Computed values

Crystal; Space group; Functional; Result
cubic Cs2RbLuCl6; Fm-3m; r²SCAN+rVV10; "conventional cell volume 1406 Å³; number of atoms in the cell 40"
triclinic Mn2MoSe4; P1; r2SCAN meta-GGA; "cell volume 309.8 Å³; number of atoms in the cell 14; volume per atom 22.13 Å³"
hexagonal Hg3AsS4Br; P6_3mc; BEEF-vdW; "volume of the conventional unit cell 513.5 Å³; number of formula units Z 2"
trigonal Ga3AlNAs3; P3m1; BLYP; "unit cell volume 177.0 Å³; number of atoms in the cell 8"
TiMg; Pm-3m; GGA-PBEsol; cell volume (Z = 1) 36.75 Å³
orthorhombic Al3PAsSb; Imm2; WC; "conventional cell volume 292.2 Å³; number of atoms in the cell 12"
monoclinic Ba3Sr2; P2_1/m; r2SCAN meta-GGA; "volume of the unit cell 633.1 Å³; number of formula units Z 2"
tetragonal CaPt2Si2; I4/mmm; r2SCAN meta-GGA; "cell volume 174.1 Å³; number of atoms in the cell 10"
tetragonal Cu4Rh2TiAl5; I4/mmm; MACE-MPA-0 (machine-learned potential); "unit cell volume 322.2 Å³; number of formula units Z 2; volume per atom 13.42 Å³"
hexagonal Sr2Ru12P7; P-6; r2SCAN meta-GGA; "volume of the unit cell 306.2 Å³; number of atoms in the cell 21"
tetragonal Ba2Zr2Pt3O8; I4/mmm; PET-OMat-S (machine-learned potential); "unit cell volume (Z = 2) 486.6 Å³; volume per atom 16.22 Å³"
monoclinic bismuth tantalate; C2/c; HSE06 hybrid DFT; volume of the conventional unit cell (Z = 4) 334.1 Å³
cubic CoNiAl2; Fm-3m; r2SCAN meta-GGA; "volume of the unit cell 187.2 Å³; number of atoms in the cell 16; volume per atom 11.70 Å³"
rhombohedral TiSiC2; R3m; r2SCAN meta-GGA; "cell volume V (hexagonal axes) 150.2 Å³; number of formula units Z 3"
monoclinic SnIrTe; P2_1/c; r2SCAN meta-GGA; "conventional cell volume 273.4 Å³; number of formula units Z 4"
rhombohedral Li2BeTeBr2; R3m; r2SCAN meta-GGA; unit cell volume (hexagonal axes, Z = 6) 781.2 Å³